Calculated properties

Compound	Symmetry	Case	Method	Result
LaYO2(O2)	P21/m, #11	-	r2SCAN0, of the electrons alone, at long wavelengths	birefringence Δn 0.053; real part of the refractive index 1.764
ZnGaAlSe4	I-4, #82	-	r2SCAN meta-GGA	maximum phonon frequency 386 1/cm; frequency of the highest longitudinal optical (LO) mode at the Γ point 386 1/cm; average phonon frequency 178 1/cm; ΘD from the first moment of the phonon DOS 341 K; maximum phonon gap 86 1/cm; zero-point vibrational energy (ZPVE) 33.1 meV/atom
Li2SrO2	P-3m1, #164	-	HSE06+BSE	EB of the lowest-lying direct exciton 0.624 eV; spectral position of the lowest-energy bright exciton 5.392 eV; BSE refractive index at 589 nm 1.952
SnO2Se2Cl8	C2/c	-	r2SCAN+rVV10	maximum phonon frequency 824 1/cm; frequency of the highest longitudinal optical (LO) mode at the Γ point 824 1/cm; average phonon frequency 213 1/cm; ΘD from the first moment of the phonon DOS 409 K; maximum phonon gap 332 1/cm; zero-point vibrational energy (ZPVE) 39.6 meV/atom
LiCoGa5	P4/mmm	-	r2SCAN meta-GGA	wavelength of the dip in reflectivity 530 nm; dip reflectivity R_dip 59 %
K2Sn(BO3)2	R-3m, #166	-	r2SCAN shifted to the HSE06 gap	direct absorption onset at α = 1 μm⁻¹ 5.80 eV; calculated absorption edge offset above Eg 1.49 eV; direct absorption onset at α = 10 μm⁻¹ 6.74 eV; direct contribution to the absorption coefficient at 589 nm 0.00 per μm; ideal solar cell efficiency η (thickness L = 0.5 μm, direct absorption) 0.0 %
CsRbNa2Ti2O6	Amm2, #38	+3.6% uniaxial strain along [100]	HSE06 hybrid DFT	calculated smallest direct gap 5.273 eV
Sr3Pd2Sn7	Cmmm	-	r2SCAN meta-GGA	intensity reflection coefficient at 450 nm 50 %; intensity reflection coefficient at 550 nm 55 %; intensity reflection coefficient at 633 nm 58 %; intensity reflection coefficient at 650 nm 59 %
VMo2Te4Se2	P3m1	-	r2SCAN+rVV10	absolute value of the spin moment μS at the V site (SOC included) 1.19 μB; net spin magnetic moment including spin–orbit interaction 1.06 μB per formula unit
zircon-type lanthanum vanadate	-	interstitial vanadium	r2SCAN with HSE06 band edges	zero-phonon line (ZPL) for electron capture at q = +4 2.73 eV; reorganization energy for electron capture by the q = +4 defect 0.22 eV; peak photon energy emitted if electron capture by the +4 charge state is radiative 2.51 eV; photoluminescence linewidth at 300 K for recombination of a conduction-band electron with the defect in charge state +4 0.25 eV
Y3Co11B4	P6/mmm	(10-10) surface, ending in CoB2 over 6 Co	r2SCAN meta-GGA	vacuum work function 5.2 eV
Ba2CaCuMn2F14	C2/c, #15	-	r2SCAN+U	vibrational free energy at 50 K 47 meV/atom; vibrational free energy at 100 K 45 meV/atom; vibrational free energy at 200 K 31 meV/atom; vibrational free energy at 298 K 8 meV/atom; vibrational free energy at 600 K -101 meV/atom; vibrational free energy at 1000 K -304 meV/atom
LaMg5Ni	Cmcm, #63	-	r2SCAN meta-GGA	intensity reflection coefficient at 450 nm 66 %; intensity reflection coefficient at 550 nm 65 %; intensity reflection coefficient at 633 nm 66 %; intensity reflection coefficient at 650 nm 66 %
C15H12Cl2O2	P-1, #2	-	r2SCAN+rVV10	n(Cl 3p) per atom summed over filled states 5.1; centroid of the occupied Cl 3p PDOS (E_VBM = 0) -3.03 eV
Ag2PbCdF8	I-4m2	-	r2SCAN meta-GGA	closest Pb–F contact distance 2.22 Å; closest Cd–F contact distance 2.36 Å; closest Ag–F contact distance 2.47 Å
Y2FeSn2	C2/m	-	r2SCAN meta-GGA	largest magnetic moment from the spin density integrated over an atomic sphere 2.75 μB
Ca3Y3MgTe8	R-3m, #166	-	r2SCAN+rVV10	principal EFG component Vzz at the Ca site 0.62 ×10²¹ V/m²; EFG asymmetry (Ca) 0.24; magnitude of e²qQ/h at the Ca site 0.607 MHz; max. NQR freq. (Ca) 0.129 MHz; principal EFG component Vzz at the Y site 2.18 ×10²¹ V/m²; EFG asymmetry (Y) 0.01
La6Al2GeS14	P3, #143	-	r2SCAN meta-GGA	vibrational free energy at 50 K 37 meV/atom; vibrational free energy at 100 K 34 meV/atom; vibrational free energy at 200 K 17 meV/atom; vibrational free energy at 298 K -10 meV/atom; vibrational free energy at 600 K -134 meV/atom; vibrational free energy at 1000 K -357 meV/atom
BiSbSe3	P-1, #2	-	MACE-MPA-0 (machine-learned potential)	arithmetic mean of the Voigt and Reuss shear moduli 8.90 GPa; Young's modulus (Voigt–Reuss–Hill average) 22.73 GPa; highest phonon frequency at q = 0 for the cell used in the calculation 202.3 1/cm; total-energy difference E − E(ordered P21/m) -5.922 meV/atom; νH 0.277; longitudinal sound velocity vl (polycrystalline) 2.213 km/s
MnRhGe	P-62m, #189	-	r2SCAN meta-GGA	n(Mn 3d) per atom summed over filled states 5.5; barycentre of the filled part of the Mn 3d band referenced to the Fermi energy -3.23 eV; n(Rh 4d) per atom summed over filled states 8.4; barycentre of the filled part of the Rh 4d band referenced to the Fermi energy -3.01 eV; n(Ge 4s) per atom summed over filled states 1.4; barycentre of the filled part of the Ge 4s band referenced to the Fermi energy -9.74 eV
LaYSc6	P-6m2, #187	-	r2SCAN meta-GGA	dNN(Sc–Sc) 3.31 Å; closest Y–Sc contact distance 3.39 Å; closest La–Sc contact distance 3.40 Å
MgIr3Si7	R-3c	-	r2SCAN meta-GGA	unscreened Drude plasma frequency ħω_p 2.80 eV; lowest plasmon frequency 21.59 eV; solar absorptance at zero transmittance 57 %; visible light transmittance of a 10 nm film 29 %; width of the hyperbolic region 0.00 eV; average interband contribution to Im(ε) in the 800–2500 nm range 10
LaFe3Al2	P6/mmm	-	r2SCAN meta-GGA	closest Fe–Al contact distance 2.58 Å; closest La–Al contact distance 3.05 Å
CaTa2O(P4O13)(P2O7)	C2/m	-	r2SCAN meta-GGA	cell volume per atom 15 A^3/atom
Fe2TiAl	Fm-3m	double counting: fixed, bands: pbesol, kelvin: 600	PBEsol+DMFT at 600 K with a fixed double counting, paramagnetic	DMFT-calculated electronic gap of the paramagnet 0.0 eV; effective mass enhancement from dynamical mean-field theory 1.52; electronic specific heat coefficient γ per formula unit from dynamical mean-field theory 20.5 mJ/(mol K²); largest PM-state long-lived site magnetic moment along one axis calculated with DMFT 0.44 μB; highest DMFT-calculated instantaneous local moment along the quantization axis 1.73 μB
CaMgP2Se6	R3, #146	-	rev-vdW-DF2	enthalpy of formation -0.7 eV/atom
Ba5Re3O15Cl	P63cm, #185	-	HSE06 hybrid DFT	high-frequency dielectric constant ε∞ 3.45; real part of the refractive index 1.86; birefringence Δn 0.058; optical reflectivity at photon energies below Eg 0.090; electronic part of the polarisability (αel) 43.7 Å³ per formula unit
Ca2MnPt2	Immm	-	r2SCAN meta-GGA	magnetic moment per atom 0.0 μ_B/atom
SrHBr3	Pna21, #33	-	r2SCAN+rVV10	energy above the hull (EAH) 28 meV/atom; E_coh 3.28 eV/atom; volumetric mass density 3.95 g/cm3
AuN2Te	P-1	-	r2SCAN+rVV10	elastic modulus c44 3.5 GPa; elastic modulus c55 3.6 GPa; elastic modulus c66 3.4 GPa; elastic modulus c14 -0.5 GPa; elastic modulus c15 -0.1 GPa; elastic modulus c16 -0.5 GPa
BaCoBr4	I41/amd, #141	-	r2SCAN+U+rVV10	energy above the hull (EAH) 72 meV/atom; volumetric mass density 3.90 g/cm3
YCuAl11	C2/m, #12	-	r2SCAN meta-GGA	enthalpy of formation -0.1 eV/atom